Computed values

r2SCAN predicts that cubic Co5FeS8 (F-43m, No. 216) (T/K = 600) has a third-order anharmonic force in classically sampled thermal configurations as a percent of the harmonic force of 24, a Γ_4ph as a percentage of Γ_total for heat-carrying phonons of 8 and a percentage of lattice thermal conductivity from wave-like tunnelling of 4.
r2SCAN gives CuMo2SbO8 (C2/c) (at 300 K) a third-order anharmonic force in classically sampled thermal configurations as a percent of the harmonic force of 16, a Γ_4ph as a percentage of Γ_total for heat-carrying phonons of 10 and a percentage of lattice thermal conductivity from wave-like tunnelling of 28.